Q: What does PET-OMAD-S (machine-learned potential) give for CN₃TaW₃ (P4mm) (remark: doubtful: it relaxed to a cell whose proportions differ from the given one's by over 8%)?
A: The unit-cell volume (Z = 1) is 83.71 Å³.

Q: What does r2SCAN meta-GGA give for Br₄Cl₂Rb₅Tl (Cm)?
A: The unit-cell volume is 935.9 Å³ and the number of atoms in the cell is 24.

Task: estimate the DFT-LDA result for Hg₂Mg₂NiRh (C2).
Answer: unit-cell volume 223.6 Å³ and number of formula units Z 2

Task: estimate the r2SCAN meta-GGA result for NiS₂Ti₆ (P6̄2m).
Answer: unit-cell volume (Z = 1) 130.0 Å³

Q: What does MS-PBEl give for AlBaGa₂Zn (I4̄m2)?
A: The unit-cell volume is 223.9 Å³ and the number of formula units Z is 2.

Q: What does DFT (PBEsol) give for IrMo₅NbPt (Pmm2)?
A: The unit-cell volume (Z = 1) is 123.3 Å³.

Task: estimate the DFT (PBEsol) result for Cu₃Se₂ (R32).
Answer: unit-cell volume (hexagonal axes) 242.8 Å³ and number of atoms in the cell 15

Q: What does DFT (PBEsol) give for CsF₆NaSe (P312)?
A: The unit-cell volume is 182.0 Å³ and the number of formula units Z is 1.

Q: What does r2SCAN meta-GGA give for CuMnTe₃ (P1̄)?
A: The unit-cell volume (10 atoms) is 249.9 Å³.

Q: What does r2SCAN meta-GGA give for SnVW (I4/mmm)?
A: The unit-cell volume is 215.2 Å³, the number of atoms in the cell is 12 and the volume per atom is 17.93 Å³.

Task: estimate the r2SCAN meta-GGA result for ordered Cu₃Se₁.₅S₀.₅ (R3).
Answer: unit-cell volume (hexagonal axes) 491.0 Å³ and number of atoms in the cell 30

Task: estimate the DFT (PBEsol) result for TiRu4Al3 (P4/mmm) (remark: doubtful: it relaxed to a cell whose proportions differ from the given one's by over 8%).
Answer: unit-cell volume (8 atoms) 107.7 Å³

Task: estimate the HSE06 hybrid DFT result for Heusler Co₂FeIn (Fm3̄m).
Answer: unit-cell volume 229.1 Å³ and number of formula units Z 4

Task: estimate the r2SCAN meta-GGA result for Pd₇Pt₄W (P1̄).
Answer: unit-cell volume 180.2 Å³, number of atoms in the cell 12 and volume per atom 15.02 Å³

Q: What does optB86b-vdW give for ordered In₀.₅Al₀.₅P (I4̄2d)?
A: The unit-cell volume (16 atoms) is 368.6 Å³.

Task: estimate the DFT (PBEsol) result for Ba₂SnZn₂ (C2/c).
Answer: unit-cell volume (Z = 4) 581.1 Å³

Task: estimate the r2SCAN meta-GGA result for BaInP₃Th (Cmcm).
Answer: unit-cell volume 680.4 Å³, number of formula units Z 4 and volume per atom 28.35 Å³

Task: estimate the r2SCAN meta-GGA result for SrMoSiO6 (Pc).
Answer: unit-cell volume 253.3 Å³ and number of atoms in the cell 18

Q: What does SevenNet-l3i5 (machine-learned potential) give for CaLaZn (I4mm)?
A: The unit-cell volume (Z = 2) is 185.2 Å³.

Task: estimate the r2SCAN meta-GGA result for FrLiCO3 (P21/c).
Answer: unit-cell volume 387.1 Å³, number of formula units Z 4 and volume per atom 16.13 Å³

Q: What does HISS give for As₄CdGaInSn (I4̄)?
A: The unit-cell volume is 421.9 Å³, the number of atoms in the cell is 16 and the volume per atom is 26.37 Å³.

Task: estimate the DFT (PBEsol) result for Bi₆O₁₂Ru (R3̄).
Answer: unit-cell volume (hexagonal axes, Z = 3) 832.6 Å³

Task: estimate the r²SCAN+U result for NiO₁₂Re₂Sr₄ (R3̄m).
Answer: unit-cell volume (hexagonal axes, Z = 3) 707.9 Å³

Task: estimate the r²SCAN+U+rVV10 result for BiCl₆CrCs (C2).
Answer: unit-cell volume (Z = 2) 612.5 Å³ and volume per atom 34.03 Å³